Task: estimate the HSE06 result for K5HF4 (space group R-3m).
Answer: formation enthalpy -2.28 eV atom⁻¹

Q: What does r2SCAN give for AgYbCaSi3 (space group Fmmm)?
A: The 3d-projected local density of states at the Fermi level per eV per calcium atom is 0.29, the 5d-projected local density of states at the Fermi level per eV per ytterbium atom is 0.31, the 4f-projected local density of states at the Fermi level per eV per ytterbium atom is 0.81, the 4d-projected local density of states at the Fermi level per eV per silver atom is 0.029 and the 3p-projected local density of states at the Fermi level per eV per silicon atom is 0.15.